Computed values

AcN2 (space group C2/c), (10-1) surface by DFT (r2SCAN) → non-dissociative H2 adsorption energy with the r2SCAN functional -0.15 eV